Simulation summary

* CaSr2F6 in #71: PET-MAD-S 1.6 (machine-learned potential) volume of the conventional unit cell 275.3 Å³, number of formula units Z 2
* Co2Gd2I in #187: r2SCAN volume of the conventional unit cell (Z = 1) 119.2 Å³